FeGa2Al6 (space group P-62m), spins up-up-down by PBEsol => magnetic moment 0.0 μB per atom
CaLaCu2O4 (calcium lanthanum copper oxide) (space group Pmma) by HSE06 => magnetic moment 0.0 μB per atom